DFT results

Calculations on trigonal CoCu (P3m1, trigonal) (under biaxial strain of +1% in the (0001) plane, other dimensions fixed) with AM05 yield an average DOS within approximately ±0.2 eV of the Fermi level of 0.844 states/eV per atom, a spin polarization near the Fermi level of -59.66 % and a maximum local spin moment of 1.659 μ_B. Calculations on cubic LaZn$_3$ (Pm-3m, cubic) with r2SCAN yield an average DOS within approximately ±0.2 eV of the Fermi level of 0.930 states/eV per atom, a direction-averaged Drude plasma frequency of 4.594 eV and a direction-averaged ρλ of 11.44 10⁻¹⁶ Ω m². With PBEsol, we obtain for cubic Nb$_3$Ir (Pm-3n, cubic) an average DOS within approximately ±0.2 eV of the Fermi level of 0.654 states/eV per atom, a polycrystalline shear modulus in the Voigt-Reuss-Hill approximation of 109.0 GPa, an E$_{Hill}$ of 284.3 GPa, a stiffness matrix element C11 of 454.6 GPa, a stiffness matrix element C12 of 134.6 GPa and a stiffness matrix element C44 of 84.01 GPa. Calculations on tetragonal LaAgSb$_2$ (P4/nmm, tetragonal) with revTPSS (remark: doubtful: the k-mesh, or the interpolation on it, may be too coarse) yield an average DOS within approximately ±0.2 eV of the Fermi level of 0.251 states/eV per atom.